Calculated properties

Br4 Cd1 Rb2 [I4/mmm, tetragonal] was studied in r2SCAN+rVV10, where its unit-cell volume (Z = 2) equals 501.8 Å³ and its volume per atom equals 35.84 Å³.